DFT results

| formula | space group | system | method | remark | result |
|---|---|---|---|---|---|
| Na2NbSe3 | P-1 | - | r2SCAN | - | formation energy per atom -1.15 eV/atom |
| Ca2PtZn3Ge4 | #115 | - | r2SCAN | - | average net Bader charge per Ca atom 1.42 e; average net Bader charge per Pt atom -1.10 e; average net Bader charge per Zn atom 0.04 e; average net Bader charge per Ge atom -0.47 e |
| CoMnAsO6 | #15 | - | r²SCAN+U | - | average on-site force constant of Co 182 N/m; average on-site force constant of Mn 504 N/m; average on-site force constant of As 497 N/m; average on-site force constant of O 257 N/m |
| SrY2Si3O10 | #11 | - | r2SCAN | - | calculated density 4.01 g/cm^3 |
| KZrF5 | P21/c | - | PBE0 | - | calculated smallest direct gap 9.11 eV; calculated Eg (with SOC) 9.11 eV; calculated density 3.17 g/cm^3; E_compound − E_competing phases 14 meV per atom |
| C2Cl4N3P | #63 | [001] axis strained by -3%, remaining dimensions unchanged | r²SCAN+D3(BJ) | doubtful | average electron effective mass 3.43 mₑ |
| spinel LiCrGeO4 | #74 | - | r²SCAN+U shifted to the HSE06 gap | - | long-wavelength index of refraction 1.91; clamped-ion dielectric permittivity ε(∞) 3.64; index of refraction at 589 nm 1.94; Δn(λ → ∞) 0.030; birefringence (λ = 589 nm) 0.035; Abbe value 42 |
| Hf2ZrTiO8 | #111 | (001) plane strained biaxially by -1% | r2SCAN | doubtful | harmonic mean of the directional hole effective masses 2.535 mₑ |